Tl$_2$HgBr$_4$ (space group No. 12) by HSE06 → unit cell volume 523.6 Å³, number of formula units Z 2
SrCaHfPbO$_6$ (space group No. 216) by PBEsol → unit cell volume (40 atoms) 567.7 Å³, volume per atom 14.19 Å³
BaTiO$_3$ (space group No. 15) by HSE06 → unit cell volume 716.0 Å³, number of formula units Z 8
Fe$_5$Ni$_6$Cu (space group No. 65) by r2SCAN → unit cell volume 268.6 Å³, number of atoms in the cell 24, volume per atom 11.19 Å³
β-HGaO$_2$ by PBEsol → unit cell volume 62.67 Å³, number of atoms in the cell 8, volume per atom 7.833 Å³
CuAgHgGeS$_3$Te (space group No. 1) by PBEsol → unit cell volume 182.1 Å³, number of formula units Z 1, volume per atom 22.76 Å³
CsRbCa$_2$H$_6$ (space group No. 225) by HSE06 → unit cell volume 764.7 Å³, number of formula units Z 4, volume per atom 19.12 Å³
Sc4CoAu2Ga (space group R-3m) by r2SCAN+rVV10 → unit cell volume (hexagonal axes) 432.2 Å³, number of formula units Z 3
MgHg$_4$STe$_4$ (space group No. 119) by HSE06 → unit cell volume 660.0 Å³, number of formula units Z 2
MgAuInS$_2$ (space group No. 11) by r2SCAN+rVV10 → unit cell volume (Z = 16) 1683 Å³, volume per atom 21.04 Å³
NbMoC$_2$ (space group No. 25) by PBEsol → unit cell volume (Z = 1) 42.93 Å³
Sr2SeS (space group P4/mmm) by PET-OMAD-S+D3(BJ) (machine-learned potential) → unit cell volume (4 atoms) 108.4 Å³
rock-salt CrN (space group Fm-3m) by PBEsol (remark: not the ground state) → unit cell volume (8 atoms) 66.88 Å³, volume per atom 8.360 Å³
CaZn$_2$F$_6$ (space group No. 162) by r2SCAN → unit cell volume 116.5 Å³, number of formula units Z 1
Pd$_4$NiAu (space group No. 123) by HSE06 → unit cell volume (Z = 1) 89.47 Å³
zincblende GaN (space group No. 216) by r2SCAN → unit cell volume (Z = 4) 91.54 Å³